| Crystal | Space group | Functional | Magnetic moment [μB/formula unit] |
|---|---|---|---|
| FeNi$_{9}$Cu$_{2}$ | P4/mmm, No. 123 | r2SCAN meta-GGA | 8.43 |